* Co2NiIr2 [P-1]: r²SCAN mean atomic volume 12.3 Å^3/atom
* Ag3NO3Se [R3c, #161]: HSE06 mean atomic volume 15.7 Å^3/atom